Calculated properties

1. AlGaIn₂S₆ (No. 187): PBE unit cell volume 215.1 Å³, number of formula units Z 1, volume per atom 21.51 Å³